Calculations on Ni2Se3 in P-31c with r2SCAN + SOC yield a MCA constant of 0.30 MJ/m³ and a magnetic anisotropy energy (MAE) of 0.083 meV per magnetic atom.

Calculations on HfRuSi (hafnium ruthenium silicide) in P-62m with r²SCAN yield a lightness (L*) of 76, a CIE 1976 a* coordinate of -1, a b* (CIELAB color) of 0.00 and a C* (CIELAB color) of 1.

Calculations on Ba3GdInS6 (barium gadolinium indium sulfide) in R-3c (at 600 K) with r2SCAN+rVV10 yield a frequency below which phonons contribute 50% of κL of 34 cm^-1 and a frequency below which phonons contribute 90% of κL of 119 cm^-1.

Calculations on Al_Cu in Cu2Al2Te3S in C2 with r2SCAN+rVV10 with HSE06 band edges (remark: further charges may be stable) yield a (2+/0) charge transition level above the VBM of 1.22 eV, a (2+/0) charge transition level below the CBM of 0.84 eV, a (0/2-) charge transition level above the VBM of 1.97 eV and a (0/2-) charge transition level below the CBM of 0.09 eV.

With r²SCAN, we obtain for Y5Ga2Al in I4/mcm an ωp of 1.81 eV, a root-mean-square Fermi velocity of 2.28 ×10⁵ m/s, a resistivity–mean free path product (ρλ) of 37.5 ×10⁻¹⁶ Ω m², a minimum unscreened plasma frequency of 1.49 eV, an ωp,max of 1.95 eV and a resistivity–mean free path product along the best axis of 32.6 ×10⁻¹⁶ Ω m².

With r²SCAN, we obtain for Cs6NpO6 (cesium neptunium oxide) in R-3 an electron effective mass in the ab plane of 1.9 m_e and an electron effective mass along [001] of 1.2 m_e.

With r2SCAN+U, we obtain for Sr2YCoO6 (strontium yttrium cobalt oxide) in I4/mmm an antiferromagnetic-to-paramagnetic transition temperature of 34 K, a magnetic transition temperature from mean-field theory (MFT) of 44 K, a Curie–Weiss temperature of -45 K, a bandwidth of spin-wave excitations of 12 meV, a maximum magnon propagation speed of 7.2 km s⁻¹ and a minimum spin-wave velocity of 4.9 km s⁻¹.

With r²SCAN, we obtain for AgSO4 in P-1 a Vzz at the S nucleus of -0.45 ×10²¹ V/m², an EFG asymmetry parameter η at the S site of 0.62, a modulus of the sulfur nuclear quadrupole coupling e²Qq/h of 0.750 MHz and a highest nuclear quadrupole resonance frequency of sulfur of 0.398 MHz.

With r²SCAN, we obtain for the Ba-Pd-Zn compound BaPdZn2 in Cmcm a modulus of the palladium nuclear quadrupole coupling e²Qq/h of 158 MHz, a highest nuclear quadrupole resonance frequency of palladium of 45.0 MHz, a Vzz at the Zn nucleus of 5.81 ×10²¹ V/m², an EFG asymmetry parameter η at the Zn site of 0.21, a modulus of the zinc nuclear quadrupole coupling e²Qq/h of 17.2 MHz and a highest nuclear quadrupole resonance frequency of zinc of 5.10 MHz.

Calculations on the Sc-Au-In compound Sc6AuIn5 in Cmmm with r²SCAN yield a theoretical band gap including spin-orbit coupling of 0.00 eV.

Calculations on the (001) surface of NdPaC2 in P2/m with r²SCAN yield an E_surf of 1.26 J/m².

Calculations on the CrB4 (100)/hexagonal NbN (10-11) interface with r2SCAN+rVV10 yield a W_sep of 4.65 J/m², a closest atomic contact across the interface of 2.01 Å and a Φ(CrB4) − Φ(NbN) of 0.25 eV.